Calculated properties

Calculations on Ca3MgZn2N2P2 (Pm) with PET-OMat-S (machine-learned potential) yield a unit-cell volume of 179.1 Å³ and a number of atoms in the cell of 10. Calculations on NbS2Cl2 (C2/m) with r²SCAN+rVV10 yield a cell volume V (Z = 4) of 433.0 Å³ and a volume per atom of 21.65 Å³. Calculations on Ba6BiAl(BO3)6 (R-3) with r²SCAN+rVV10 yield a conventional cell volume (hexagonal axes) of 1312 Å³ and a number of atoms in the cell of 96. With r²SCAN, we obtain for K5Nb(CN)8 (I-4) a volume of the unit cell of 769.1 Å³, a number of atoms in the cell of 44 and a volume per atom of 17.48 Å³. Calculations on RuPdGa2 (Cmmm) with PBEsol yield a unit-cell volume (8 atoms) of 110.6 Å³ and a volume per atom of 13.82 Å³. With r²SCAN+U, we obtain for Y3NiO6 (P2_1/c) a cell volume (20 atoms) of 249.8 Å³ and a volume per atom of 12.49 Å³. Calculations on ZnCu2 (I4/mmm) with PET-OMat-S (machine-learned potential) yield a cell volume (6 atoms) of 75.38 Å³ and a volume per atom of 12.56 Å³. With r²SCAN, we obtain for La4Ni2GaGe4 (C2/m) a cell volume V of 489.1 Å³ and a number of formula units Z of 2. Calculations on Ca8BiAs5 (I-4) with r²SCAN+rVV10 yield a conventional cell volume (28 atoms) of 730.2 Å³. Calculations on Be5SSe4 (R3m) with SevenNet-l3i5+D3(BJ) (machine-learned potential) yield a cell volume (hexagonal axes) of 484.9 Å³ and a number of atoms in the cell of 30. Calculations on Ba2PtLiAs2 (Amm2) with PBEsol yield a unit cell volume of 305.0 Å³ and a number of formula units Z of 2. With OFR2, we obtain for IrPb2 (Fm-3m) a cell volume of 287.3 Å³ and a number of atoms in the cell of 12. With r²SCAN, we obtain for Mg2GeZn2O5 (R3m) a unit-cell volume (hexagonal axes, Z = 3) of 377.9 Å³. With SevenNet-l3i5 (machine-learned potential), we obtain for GeCSi8 (P1) a unit cell volume (20 atoms) of 370.1 Å³. With LDA, we obtain for In4AlSb5 (I-4m2) a cell volume V (20 atoms) of 652.4 Å³ and a volume per atom of 32.62 Å³. With r²SCAN, we obtain for Y4CoAg (C2/c) a cell volume V of 626.6 Å³ and a number of atoms in the cell of 24. With PBEsol, we obtain for PbHgSSe (P3m1) a volume of the unit cell of 124.4 Å³, a number of atoms in the cell of 4 and a volume per atom of 31.11 Å³. With HSE12s, we obtain for SrCdIn (Imm2) a cell volume (12 atoms) of 357.7 Å³. Calculations on Cu2O (cuprous oxide) (Imma) with r²SCAN yield a cell volume of 156.5 Å³ and a number of atoms in the cell of 12. With PET-OMat-S (machine-learned potential), we obtain for MgHg2 (I4/mmm) a volume of the conventional unit cell (6 atoms) of 137.3 Å³. With r²SCAN, we obtain for Ti2FeH2 (I4/mmm) a volume of the unit cell of 98.20 Å³ and a number of atoms in the cell of 10. Calculations on Ba2Zn2SiAl (P-6m2) with r²SCAN+SOC yield a unit cell volume (Z = 1) of 170.5 Å³. Calculations on In2Ga2PSb3 (R-3m) with HSE12s yield a volume of the conventional unit cell (hexagonal axes, 24 atoms) of 573.4 Å³ and a volume per atom of 23.89 Å³. With PBEsol, we obtain for Ta2WMo (P4mm) a unit cell volume of 65.88 Å³ and a number of atoms in the cell of 4.